DFT results

formula  symmetry  theory  volume [Å³ per atom]
ThFe2Al  Pmma  r²SCAN  18.2
Pr3Ni  Pnma  r²SCAN  29.6